Compound & Symmetry & Theory & Result \\
\hline
AlPbTe3 & P-31m & rev-vdW-DF2 & volume of the conventional unit cell (10 atoms) 318.3 Å³; volume per atom 31.83 Å³ \\
orthorhombic ZnNiGeO₄ & Pnma, no. 62 & HSE06 & volume of the conventional unit cell 304.9 Å³; number of atoms in the cell 28 \\
orthorhombic Na₄GaAlTa₂O₁₀ & Pmc2₁, no. 26 & r²SCAN & volume of the conventional unit cell 437.0 Å³; number of atoms in the cell 36; volume per atom 12.14 Å³ \\
tetragonal VMn₂Ru₄Sn & P4/mmm, no. 123 & r²SCAN & volume of the conventional unit cell (8 atoms) 113.8 Å³ \\